CsBiGeI6 in P312 by r²SCAN+rVV10 -> conventional cell volume 440.6 Å³, number of atoms in the cell 9, volume per atom 48.95 Å³
BaMg2Bi2 in P-3m1, No. 164 by HSEsol -> unit cell volume 166.2 Å³, number of atoms in the cell 5, volume per atom 33.24 Å³
MnBr2 in C2/m, No. 12 by r²SCAN+rVV10 -> unit cell volume 159.2 Å³, number of formula units Z 2
Ag in R-3m, No. 166 by optB88-vdW -> cell volume V (hexagonal axes, 9 atoms) 162.3 Å³, volume per atom 18.04 Å³
LaNiCuSi2 in P4/nmm, No. 129 by PET-OMat-S (machine-learned potential) -> unit-cell volume (Z = 2) 166.1 Å³
Ni5GeAs in P4/mmm, No. 123 by PET-OMat-S (machine-learned potential) -> conventional cell volume (Z = 1) 85.68 Å³
SrZn2GeP in I4mm, No. 107 by DFT (LDA) -> unit cell volume 195.4 Å³, number of formula units Z 2
K4Ca(CN2)3 in Im-3m, No. 229 by DFT (r2SCAN) -> unit-cell volume 444.6 Å³, number of formula units Z 2
Cr2HfVN4 in R3m, No. 160 by PET-OMat-S (machine-learned potential) -> unit cell volume (hexagonal axes, Z = 3) 230.3 Å³
BaRh2Bi2 in Fddd, No. 70 by r²SCAN+rVV10 -> cell volume V (Z = 8) 1049 Å³
K2TeBr4I2 in C2/m, No. 12 by DFT (r2SCAN) -> volume of the conventional unit cell (Z = 2) 684.9 Å³, volume per atom 38.05 Å³
Al4PAsSb2 in Cm, No. 8 by hybrid DFT (HSE06) -> volume of the unit cell 403.3 Å³, number of atoms in the cell 16
Zr2VCo3 in R-3m, No. 166 by optB88-vdW -> unit cell volume (hexagonal axes, Z = 3) 255.8 Å³, volume per atom 14.21 Å³
CdZn3S4 in Pmn21 by DFT (r2SCAN) -> cell volume V (16 atoms) 334.4 Å³
Cs2YbMgF6 in Fm-3m by DFT-PBE -> volume of the conventional unit cell 699.6 Å³, number of atoms in the cell 40
Cs2KNa3F6 in C2, No. 5 by DFT-PBEsol -> unit cell volume (Z = 2) 445.5 Å³, volume per atom 18.56 Å³